With r²SCAN+rVV10 shifted to the HSE06 gap, we obtain for C9H10BrNO (Cc, No. 9) a refractive index at long wavelengths of 1.78, an electronic permittivity of 3.16, a refractive index at 589 nm of 1.83, a birefringence at long wavelengths of 0.437, a birefringence at 589 nm of 0.518 and a Abbe number of 18. Calculations on N3TmY2 (P-3m1, No. 164) with r²SCAN shifted to the HSE06 gap yield a refractive index at long wavelengths of 2.88, an electronic permittivity of 8.31, a refractive index at 589 nm of 3.07, a birefringence at long wavelengths of 0.002, a birefringence at 589 nm of 0.003 and an onset of direct absorption at 1 per μm of 1.56 eV. Calculations on Cl6LiRbRu (P312, No. 149) with r²SCAN+rVV10 shifted to the HSE06 gap yield a refractive index at long wavelengths of 1.91, an electronic permittivity of 3.63, a refractive index at 589 nm of 1.60, a birefringence at long wavelengths of 0.084, a birefringence at 589 nm of 0.477 and an onset of direct absorption at 1 per μm of 1.77 eV. With r²SCAN+rVV10 shifted to the HSE06 gap, we obtain for AgBr4Li (C2/c, No. 15) a refractive index at long wavelengths of 2.83, an electronic permittivity of 8.01, a refractive index at 589 nm of 2.16, a birefringence at long wavelengths of 1.436, a birefringence at 589 nm of 1.406 and an onset of direct absorption at 1 per μm of 1.37 eV. With r²SCAN+rVV10 shifted to the HSE06 gap, we obtain for Al4CdS7 (Pmn21, No. 31) a refractive index at long wavelengths of 2.06, an electronic permittivity of 4.25, a refractive index at 589 nm of 2.13, a birefringence at long wavelengths of 0.080, a birefringence at 589 nm of 0.096 and a Abbe number of 21. Calculations on F8MoRb3 (Cmc21, No. 36) with r²SCAN+U shifted to the HSE06 gap yield a refractive index at long wavelengths of 1.56, an electronic permittivity of 2.43, a refractive index at 589 nm of 1.58, a birefringence at long wavelengths of 0.017, a birefringence at 589 nm of 0.018 and an onset of direct absorption at 1 per μm of 3.00 eV. With r²SCAN shifted to the HSE06 gap, we obtain for AgAsS (Pnma, No. 62) a refractive index at long wavelengths of 3.20, an electronic permittivity of 10.2, a refractive index at 589 nm of 3.19, a birefringence at long wavelengths of 0.239, a birefringence at 589 nm of 0.343 and an onset of direct absorption at 1 per μm of 0.84 eV. With r²SCAN+rVV10 shifted to the HSE06 gap, we obtain for CaCl6CsDy (P312, No. 149) a refractive index at long wavelengths of 1.60, an electronic permittivity of 2.57, a refractive index at 589 nm of 1.62, a birefringence at long wavelengths of 0.004, a birefringence at 589 nm of 0.004 and a Abbe number of 45. With r²SCAN shifted to the HSE06 gap, we obtain for AlCdCsF6 (Imma, No. 74) a refractive index at long wavelengths of 1.46, an electronic permittivity of 2.14, a refractive index at 589 nm of 1.47, a birefringence at long wavelengths of 0.005, a birefringence at 589 nm of 0.006 and a Abbe number of 92. With r²SCAN+U+rVV10 shifted to the HSE06 gap, we obtain for MnNbCl6 (C2/c) a refractive index at long wavelengths of 2.01, an electronic permittivity of 4.03, a refractive index at 589 nm of 1.77, a birefringence at long wavelengths of 0.133, a birefringence at 589 nm of 0.348 and an onset of direct absorption at 1 per μm of 1.64 eV. Calculations on EuCm3V4O16 (C222) with r²SCAN shifted to the HSE06 gap yield a refractive index at long wavelengths of 1.99, an electronic permittivity of 3.97, a refractive index at 589 nm of 2.04, a birefringence at long wavelengths of 0.137, a birefringence at 589 nm of 0.151 and a Abbe number of 20. Calculations on KNaCmF6 (P-3) with r²SCAN shifted to the HSE06 gap yield a refractive index at long wavelengths of 1.71, an electronic permittivity of 2.91, a refractive index at 589 nm of 2.05, a birefringence at long wavelengths of 0.060, a birefringence at 589 nm of 0.236 and an onset of direct absorption at 1 per μm of 2.20 eV. Calculations on Na5PS4Cl2 (Amm2) with r²SCAN shifted to the HSE06 gap yield a refractive index at long wavelengths of 1.80, an electronic permittivity of 3.23, a refractive index at 589 nm of 1.84, a birefringence at long wavelengths of 0.023, a birefringence at 589 nm of 0.027 and a Abbe number of 26. Calculations on K5NaP2 (P63/mmc) with r²SCAN+rVV10 shifted to the HSE06 gap yield a refractive index at long wavelengths of 2.55, an electronic permittivity of 6.51, a refractive index at 589 nm of 2.65, a birefringence at long wavelengths of 0.249, a birefringence at 589 nm of 1.321 and an onset of direct absorption at 1 per μm of 0.90 eV. Calculations on Fr2NaAcF6 (Fm-3m) with r²SCAN shifted to the HSE06 gap + SOC yield a refractive index at long wavelengths of 1.54, an electronic permittivity of 2.39, a refractive index at 589 nm of 1.55, a Abbe number of 77, an onset of direct absorption at 1 per μm of 7.97 eV and a calculated onset above band gap of 0.44 eV. Calculations on BaCu2S2 (P-3m1) with r²SCAN shifted to the HSE06 gap yield a refractive index at long wavelengths of 2.72, an electronic permittivity of 7.41, a refractive index at 589 nm of 3.17, a birefringence at long wavelengths of 0.159, a birefringence at 589 nm of 0.406 and an onset of direct absorption at 1 per μm of 2.09 eV. Calculations on Br2F10Ge (P21/c, No. 14) with r²SCAN+rVV10 shifted to the HSE06 gap yield a refractive index at long wavelengths of 1.62, an electronic permittivity of 2.62, a refractive index at 589 nm of 1.64, a birefringence at long wavelengths of 0.217, a birefringence at 589 nm of 0.232 and a Abbe number of 40. Calculations on Ag2F2SSeSr2 (P4mm, No. 99) with r²SCAN shifted to the HSE06 gap yield a refractive index at long wavelengths of 2.25, an electronic permittivity of 5.06, a refractive index at 589 nm of 2.44, a birefringence at long wavelengths of 0.009, a birefringence at 589 nm of 0.111 and an onset of direct absorption at 1 per μm of 2.18 eV. With r²SCAN+rVV10 shifted to the HSE06 gap, we obtain for C14H12O4S (Cc, No. 9) a refractive index at long wavelengths of 1.83, an electronic permittivity of 3.37, a refractive index at 589 nm of 1.91, a birefringence at long wavelengths of 0.336, a birefringence at 589 nm of 0.394 and a Abbe number of 14. Calculations on Nb2P2Rb2S11 (P21/m, No. 11) with r²SCAN+rVV10 shifted to the HSE06 gap yield a refractive index at long wavelengths of 2.30, an electronic permittivity of 5.31, a refractive index at 589 nm of 2.45, a birefringence at long wavelengths of 0.159, a birefringence at 589 nm of 0.198 and an onset of direct absorption at 1 per μm of 2.77 eV. With r²SCAN shifted to the HSE06 gap, we obtain for Cs2AmO4 (I4/mmm) a refractive index at long wavelengths of 2.16, an electronic permittivity of 4.66, a refractive index at 589 nm of 2.59, a birefringence at long wavelengths of 0.320, a birefringence at 589 nm of 1.368 and an onset of direct absorption at 1 per μm of 1.87 eV. Calculations on AgBr6LiU (Pnn2, No. 34) with r²SCAN+U shifted to the HSE06 gap yield a refractive index at long wavelengths of 1.96, an electronic permittivity of 3.85, a refractive index at 589 nm of 2.04, a birefringence at long wavelengths of 0.022, a birefringence at 589 nm of 0.028 and an onset of direct absorption at 1 per μm of 2.74 eV. With r²SCAN+U+rVV10 shifted to the HSE06 gap, we obtain for Br6CuMoRb (C2, No. 5) a refractive index at long wavelengths of 1.97, an electronic permittivity of 3.89, a refractive index at 589 nm of 1.90, a birefringence at long wavelengths of 0.191, a birefringence at 589 nm of 0.410 and an onset of direct absorption at 1 per μm of 1.70 eV. With r²SCAN+rVV10 shifted to the HSE06 gap, we obtain for Ca3Cl8In2 (C2/m, No. 12) a refractive index at long wavelengths of 1.78, an electronic permittivity of 3.15, a refractive index at 589 nm of 1.82, a birefringence at long wavelengths of 0.013, a birefringence at 589 nm of 0.014 and a Abbe number of 23. With r²SCAN+rVV10 shifted to the HSE06 gap, we obtain for AgBr3Mg (P-31m, No. 162) a refractive index at long wavelengths of 1.95, an electronic permittivity of 3.79, a refractive index at 589 nm of 2.00, a birefringence at long wavelengths of 0.066, a birefringence at 589 nm of 0.072 and a Abbe number of 26. Calculations on MnO8Pa2Pb (Cmmm, No. 65) with r²SCAN shifted to the HSE06 gap yield a refractive index at long wavelengths of 2.48, an electronic permittivity of 6.17, a refractive index at 589 nm of 2.47, a birefringence at long wavelengths of 0.341, a birefringence at 589 nm of 0.878 and an onset of direct absorption at 1 per μm of 1.19 eV. With r²SCAN+rVV10 shifted to the HSE06 gap, we obtain for Fe2Rb4S5 (P-1, No. 2) a refractive index at long wavelengths of 2.07, an electronic permittivity of 4.29, a refractive index at 589 nm of 2.24, a birefringence at long wavelengths of 0.192, a birefringence at 589 nm of 0.260 and an onset of direct absorption at 1 per μm of 2.60 eV. Calculations on BaHfSe3 (P-1, No. 2) with r²SCAN+rVV10 shifted to the HSE06 gap yield a refractive index at long wavelengths of 3.09, an electronic permittivity of 9.53, a refractive index at 589 nm of 2.49, a birefringence at long wavelengths of 0.550, a birefringence at 589 nm of 1.103 and an onset of direct absorption at 1 per μm of 0.65 eV. Calculations on Ca3GaN3 (Cmce, No. 64) with r²SCAN shifted to the HSE06 gap yield a refractive index at long wavelengths of 2.30, an electronic permittivity of 5.28, a refractive index at 589 nm of 2.40, a birefringence at long wavelengths of 0.062, a birefringence at 589 nm of 0.072 and a Abbe number of 16. With r²SCAN+rVV10 shifted to the HSE06 gap, we obtain for C9H16ClCuNO8 (P-1) a refractive index at long wavelengths of 1.59, an electronic permittivity of 2.54, a refractive index at 589 nm of 1.61, a birefringence at long wavelengths of 0.124, a birefringence at 589 nm of 0.131 and a Abbe number of 47. Calculations on GeHfLi4O6 (C2, No. 5) with r²SCAN shifted to the HSE06 gap yield a refractive index at long wavelengths of 1.84, an electronic permittivity of 3.38, a refractive index at 589 nm of 1.86, a birefringence at long wavelengths of 0.061, a birefringence at 589 nm of 0.066 and a Abbe number of 51. With r²SCAN+rVV10 shifted to the HSE06 gap, we obtain for CeCl8Li2Sr (P2/m, No. 10) a refractive index at long wavelengths of 1.79, an electronic permittivity of 3.20, a refractive index at 589 nm of 1.87, a birefringence at long wavelengths of 0.088, a birefringence at 589 nm of 0.103 and an onset of direct absorption at 1 per μm of 2.74 eV.